Computed values

r2SCAN meta-GGA run on K3Ag4O8 [Cmmm] finished: unit-cell volume = 506.1 Å³, number of formula units Z = 2, volume per atom = 16.87 Å³